DFT-r2SCAN run on Hf1 In2 O5 in No. 62 finished: volume of the unit cell = 409.6 Å³, number of atoms in the cell = 32
DFT-r2SCAN run on Ag1 F5 Ge1 in No. 15 finished: volume of the unit cell = 416.1 Å³, number of atoms in the cell = 28
PET-OMAD-S+D3(BJ) (machine-learned potential) run on Cd2 Hg1 Se5 Zn2 in No. 160 finished: volume of the unit cell (hexagonal axes, 30 atoms) = 751.6 Å³, volume per atom = 25.05 Å³
DFT-r2SCAN run on CaBePH in P63mc finished: volume of the unit cell = 110.6 Å³, number of atoms in the cell = 8
SevenNet-l3i5 (machine-learned potential) run on La3Al in Pm-3m finished: volume of the unit cell (4 atoms) = 123.2 Å³, volume per atom = 30.80 Å³
PET-MAD-S 1.6 (machine-learned potential) run on F1 La1 S1 in No. 129 finished: volume of the unit cell (6 atoms) = 114.7 Å³
r2SCAN+SOC run on Ba3Zn3SbAs2H3 in R3 finished: volume of the unit cell (hexagonal axes) = 778.0 Å³, number of atoms in the cell = 36
DFT (LDA) run on In in Fm-3m finished: volume of the unit cell = 97.71 Å³, number of atoms in the cell = 4
DFT-HSE06 run on PbO2 in I41/amd finished: volume of the unit cell (12 atoms) = 188.5 Å³, volume per atom = 15.71 Å³
DFT-PBEsol run on Ga6NP2As3 in P3m1 finished: volume of the unit cell (12 atoms) = 238.3 Å³
DFT-PBEsol run on Mn1 Nb1 P1 in No. 62 finished: volume of the unit cell (12 atoms) = 153.3 Å³
rev-vdW-DF2 run on Cl2 O1 W1 in No. 12 finished: volume of the unit cell (16 atoms) = 305.0 Å³, volume per atom = 19.06 Å³
CHGNet 0.3.0 (machine-learned potential) run on fluorite-type AuIn2 finished: volume of the unit cell (12 atoms) = 299.6 Å³, volume per atom = 24.96 Å³
PET-OMAD-S (machine-learned potential) run on GaY2N3 in P3m1 finished: volume of the unit cell = 187.8 Å³, number of atoms in the cell = 12
MACE-MPA-0 (machine-learned potential) run on NiRhAl4 in P4/mmm finished: volume of the unit cell = 96.66 Å³, number of atoms in the cell = 6
DFT-r2SCAN run on Co1 Fe6 Ge1 in No. 166 finished: volume of the unit cell (hexagonal axes, 24 atoms) = 283.2 Å³
AM05 run on Mg2AuGaSe4 in I-42m finished: volume of the unit cell = 414.4 Å³, number of formula units Z = 2
DFT-r2SCAN run on Ga1 La1 Mg1 in No. 189 finished: volume of the unit cell (9 atoms) = 230.5 Å³
TPSS run on B3 Gd1 O6 in No. 15 finished: volume of the unit cell = 397.6 Å³, number of formula units Z = 4, volume per atom = 9.940 Å³
DFT-r2SCAN run on Ge2 Ni5 in No. 65 finished: volume of the unit cell = 315.0 Å³, number of formula units Z = 4, volume per atom = 11.25 Å³
PET-OMat-S (machine-learned potential) run on Cu1 Fe2 Ni2 Pt3 in No. 47 (remark: not the ground state) finished: volume of the unit cell (Z = 1) = 105.9 Å³
PET-MAD-S 1.6 (machine-learned potential) run on Hf1 Se4 Zr1 in No. 65 finished: volume of the unit cell = 313.7 Å³, number of formula units Z = 2
DFT-PBEsol run on C2 Ta1 V2 in No. 15 finished: volume of the unit cell = 218.6 Å³, number of formula units Z = 4, volume per atom = 10.93 Å³
HSEsol run on Ir3 Mo1 in No. 194 finished: volume of the unit cell (Z = 2) = 111.2 Å³
DFT-PBEsol run on C2 K2 Pd1 in No. 164 finished: volume of the unit cell (5 atoms) = 117.3 Å³
r2SCAN+D3(BJ) run on Pt3 S1 Se4 Te1 in No. 8 finished: volume of the unit cell (18 atoms) = 385.6 Å³, volume per atom = 21.42 Å³
r2SCAN+U run on Ba3 Br2 Fe2 O5 in No. 199 finished: volume of the unit cell (48 atoms) = 1029 Å³
r2SCAN+rVV10 run on Ba1 Ga1 Y1 in No. 63 finished: volume of the unit cell = 434.9 Å³, number of formula units Z = 4
DFT-r2SCAN run on Mg3 O4 Zn1 in No. 156 finished: volume of the unit cell = 94.46 Å³, number of formula units Z = 1
DFT-r2SCAN run on Bi1 F6 Li1 in No. 148 finished: volume of the unit cell (hexagonal axes, 24 atoms) = 316.6 Å³
DFT-HSE06 run on Be2 Ca1 N2 in No. 140 finished: volume of the unit cell (20 atoms) = 209.2 Å³, volume per atom = 10.46 Å³
rev-vdW-DF2 run on Cr1 O6 Re1 in No. 11 finished: volume of the unit cell = 188.7 Å³, number of formula units Z = 2